Computed values

- NaCl-type thorium monoarsenide: r2SCAN temperature coefficient of resistivity at 300 K 0.35 % per K, 77 K resistivity 3.3 μΩ-cm, 8 nm wire resistivity at 300 K along the best of three axes 27 μΩ-cm, current-weighted electron mean free path at 300 K 7.2 nm, Drude relaxation time at 300 K 9.7 fs, electronic thermal conductivity κe at 300 K estimated using the Wiedemann-Franz law 42 W/m·K
- Au3 Nb1 Te4 in No. 215, temperature: 900, carriers: electrons, doping: 19: strained cells' stresses (r2SCAN+rVV10) longitudinal modulus M passed to AMSET 58 GPa
- B1 Na1 Ra1 S3 in No. 12: r2SCAN energy above the convex hull 0.0 meV/atom, E_coh per atom 4.39 eV/atom, calculated density 4.11 g/cm^3, DFT+SOC formation energy -1.456 eV/atom
- Ga1 Zn2 Zr3 in No. 65: r2SCAN average interband ε₂ between 800 and 2500 nm 37
- NbV4Co in F-43m: HSE06 magnetic moment per atom 0.48 μB/atom
- Ba2 Se2 Te1 in No. 139, substitutional arsenic impurity at the selenium site (AsSe): r2SCAN+rVV10 with HSE06 band edges (0/1-) CTL above the VBM 0.83 eV, (0/1-) CTL below the CBM 1.13 eV
- F12 K2 Li1 Rh3 in No. 166: r2SCAN shifted to the HSE06 gap energy at which direct absorption first reaches 1 per micrometre 3.70 eV, calculated onset–gap separation (E_onset − E_gap) 0.10 eV, energy at which direct absorption first reaches 10 per micrometre 3.90 eV, direct optical absorption coefficient α at λ = 589 nm 0.00 per μm, theoretical maximum power conversion efficiency of a 0.5 μm thick solar cell from direct absorption 0.6 %
- Ni3Si in Pm-3m: LDA density of states within about 0.2 eV of the Fermi energy 0.529 states/eV per atom, avg. Fermi velocity vF 1.549 10⁵ m/s
- Ca3Ga4O9 in Cmm2: r2SCAN upper bound on the polarization switching barrier 206 meV/atom, upper bound on the polar well depth 68.8 meV/atom, upper bound on the ideal switching field 598 MV/cm, energy difference ΔE (non-polar reference minus polar structure) 68.8 meV/atom
- Cu1 Nb5 Ru6 in No. 71: r2SCAN Re εr at 633 nm wavelength 14, imaginary dielectric function ε2(633 nm) 34
- YZr5N4 in C2/m: r2SCAN ε″ (interband, 3 eV) 9.4, ε″ (interband, 5 eV) 5.7
- Na4Y3PuSe8 in R-3m: r2SCAN+rVV10 energy above the convex hull 1 meV/atom, E_coh per atom 4.62 eV/atom, calculated density 5.03 g/cm^3, DFT+SOC formation energy -1.930 eV/atom
- Dy2OS2 in Pnma, interstitial O: DD-RSH-CAM (remark: further charges may be stable; 4f levels left out) (0/2-) CTL above the VBM 2.60 eV, (0/2-) CTL below the CBM 1.00 eV
- 2H-silicon, hole-type charge carriers: HSE06 + spin-orbit coupling Seebeck coefficient (1e+18 cm⁻³ doping, 600 K) 527 μV K⁻¹, Seebeck coefficient (1e+19 cm⁻³ doping, 600 K) 332 μV K⁻¹, Seebeck coefficient (1e+20 cm⁻³ doping, 600 K) 152 μV K⁻¹, Seebeck coefficient (1e+21 cm⁻³ doping, 600 K) 50 μV K⁻¹
- β-selenium dioxide(010) surface in No. 26, O-terminated, with SeO beneath, from the bulk band edges: r2SCAN+rVV10 E_vac − E_VBM 8.66 eV
- Ba3In2O6(001)/Ge(100) heterojunction: r2SCAN+rVV10 with HSE06 band edges ΔEv (film relative to the substrate) -2.83 eV, ΔEc (film relative to the substrate) -1.38 eV
- YICl2 in C2/m: r2SCAN+rVV10 energy above the convex hull 22 meV/atom, E_coh per atom 4.43 eV/atom, calculated density 3.47 g/cm^3, DFT+SOC formation energy -2.316 eV/atom
- BaMgSe2 in R3m: TASK effective mass of electrons 0.61 m_0
- Al3 In2 Rh1 Y3 in No. 189: r2SCAN λ at the reflectance dip 470 nm, reflectance at the dip 44 %
- Ag4 Bi3 In1 Sr2 in No. 115: r2SCAN+rVV10 cell volume per atom 26.9 Å³ per atom
- ordered Ga0.4Sc0.4Al0.2N in No. 160, pressurized to 6 GPa: PBEsol lowest ω_opt(Γ) (< 0 if imaginary) 108.3 1/cm, one-third of the trace of the high-frequency dielectric tensor 8.993, n_avg (long-wavelength limit, mean over directions) 2.999
- X1-LSO, substitutional magnesium impurity at the lutetium site (MgLu), 4e Wyckoff site, (x, y, z) = (0.03, 0.12, 0.23): r2SCAN with HSE06 band edges (remark: further charges may be stable) emission linewidth at 300 K for electron capture by the 0 charge state 0.74 eV
- Ag1 Mg1 Sr1 in No. 62: r2SCAN elastic tensor component C11 56.8 GPa, elastic tensor component C12 27.8 GPa, elastic tensor component C13 21.1 GPa, elastic tensor component C22 49.9 GPa, elastic tensor component C23 31.9 GPa, elastic tensor component C33 45.5 GPa
- Pt2 Si4 Zr3 in No. 12: r2SCAN-L density of states within about 0.2 eV of the Fermi energy 0.306 states/eV per atom
- B24 C1 Mg2 in No. 118: r2SCAN formation energy per atom -0.16 eV/atom
- Cr3CP in Cmcm: r2SCAN largest sphere-integrated spin magnetisation 2.25 μ_B
- Nb8 Ti1 in No. 139, (100) in-plane biaxial strain of -3.6%: r2SCAN density of states within about 0.2 eV of the Fermi energy 1.435 states/eV per atom, elastic strain energy 36.36 meV/atom, average in-plane normal stress (+ tensile, − compressive) -9.165 GPa
- Hf1 O6 Ra1 Sr1 Zr1 in No. 11: r2SCAN energy above the convex hull 21 meV/atom, E_coh per atom 6.80 eV/atom, calculated density 7.75 g/cm^3, DFT+SOC formation energy -3.563 eV/atom
- Cu1 S1 Se2 Sn1 Y1 in No. 9, (100)-plane biaxial strain: +2.4%, cell clamped out of plane: GW (G0W0 from r2SCAN) calculated energy gap 1.76 eV
- B1 Cs1 Na2 O11 P2 Y2 in No. 63: r2SCAN Na NQCC (absolute value) 4.83 MHz, max. NQR freq. (Na) 2.51 MHz, electric field gradient (EFG) Vzz at yttrium nuclei 3.01 ×10²¹ V/m², asymmetry parameter of the electric field gradient at Y 0.40, electric field gradient (EFG) Vzz at boron nuclei 2.59 ×10²¹ V/m², asymmetry parameter of the electric field gradient at B 0.05
- Pt3 Sn4 in No. 12: WC density of states within about 0.2 eV of the Fermi energy 0.322 states/eV per atom
- C18H12O14Y2 in No. 2: r2SCAN+rVV10 shifted to the HSE06 gap energy at which direct absorption first reaches 1 per micrometre 4.37 eV, calculated onset–gap separation (E_onset − E_gap) 0.03 eV, energy at which direct absorption first reaches 10 per micrometre 4.79 eV, direct optical absorption coefficient α at λ = 589 nm 0.00 per μm, theoretical maximum power conversion efficiency of a 0.5 μm thick solar cell from direct absorption 0.0 %